First-principles data

According to r²SCAN, Ca3MgU2N6 (C2/m) has an electron effective mass along the c axis of 0.70 m₀, an effective mass of electrons along the crystallographic b axis of 2.1 m₀ and an effective mass of electrons normal to the (100) plane of 2.1 m₀.
According to r²SCAN, NaBa4B10O18ClF2 (P21/c) has an effective electron mass at 16° to the a direction of 0.77 m₀, an effective mass of electrons along the crystallographic b axis of 0.85 m₀ and a me* (16° from c*) of 0.90 m₀.
According to r2SCAN+rVV10, NaCuPuTe3 (Cmcm) has an electron effective mass along the c axis of 14 m₀.
At the r2SCAN+rVV10 level, CaAuScTe3 (Cmcm) shows an electron effective mass along the a axis of 0.33 m₀, an electron effective mass along the c axis of 3.3 m₀ and an effective mass of electrons along the crystallographic b axis of 3.4 m₀.
According to r2SCAN+rVV10, Ba2SrCaSb2O (Immm) has an electron effective mass along the a axis of 0.15 m₀, an effective mass of electrons along the crystallographic b axis of 0.16 m₀ and an electron effective mass along the c axis of 1.1 m₀.
According to r2SCAN+rVV10, IrV2S6 (P-1) has an effective electron mass at 5° to the a direction of 3.0 m₀, a me* at 2° from the (010) plane normal of 12 m₀ and an electron effective mass at 18° from the c axis of 18 m₀.
At the r²SCAN level, K4In2Si8O21 (P21/c) shows a me* (3° from c*) of 0.52 m₀, an effective mass of electrons along the crystallographic b axis of 0.53 m₀ and an effective electron mass at 3° to the a direction of 0.56 m₀.
According to r2SCAN+rVV10, TlCrHfSe4 (P2/m) has a me* along [10−1] of 0.26 m₀, an effective mass of electrons along the crystallographic b axis of 0.26 m₀ and an effective mass of electrons at an angle of 12° to [101] of 33 m₀.
At the r2SCAN+rVV10 level, C12H12Br4O2 (C2/c) shows an electron effective mass at 7° from the c axis of 3.9 m₀, a me* at 7° from the (100) plane normal of 25 m₀ and an effective mass of electrons along the crystallographic b axis of 40 m₀.
At the r2SCAN+U level, tavorite LiMn(PO4)(OH) shows an effective mass of electrons at an angle of 20° to [111] of 1.2 m₀ and an electron effective mass at 14° from the c axis of 1.6 m₀.
At the r2SCAN+rVV10 level, RbLaPo2 (R-3m) shows an in-plane electron effective mass m*ab of 0.54 m₀ and an electron effective mass along the c axis of 0.71 m₀.
At the r2SCAN+rVV10 level, Mn2GeSe4 (I-42m) shows an in-plane electron effective mass m*ab of 1.0 m₀ and an electron effective mass along the c axis of 0.84 m₀.
At the r2SCAN+rVV10 level, CsAuS2 (P4/mbm) shows an in-plane electron effective mass m*ab of 1.8 m₀ and an electron effective mass along the c axis of 0.29 m₀.
According to r2SCAN+rVV10, NbSeSBr2 (P-1) has an effective mass of electrons at an angle of 15° to [110] of 0.87 m₀, an electron effective mass at 16° from the c axis of 3.6 m₀ and an effective mass of electrons at an angle of 13° to [1−11] of 4.4 m₀.
At the r2SCAN+rVV10 level, BaSrMgAsP (Cmc21) shows an electron effective mass along the a axis of 0.29 m₀, an effective mass of electrons along the crystallographic b axis of 0.92 m₀ and an electron effective mass along the c axis of 1.1 m₀.
At the r2SCAN+rVV10 level, C32H24N2O2 (C2) shows an effective mass of electrons along the crystallographic b axis of 3.4 m₀ and a me* (11° from c*) of 12 m₀.